Fe7Ge [Fm-3m] (in the unit cell of Ni7Ge) was studied in PBEsol+DMFT, where its theoretical bandgap equals 0.00 eV.
Within HSE12, HRhTe2 [Pmn21] is found to have a theoretical bandgap of 0.00 eV.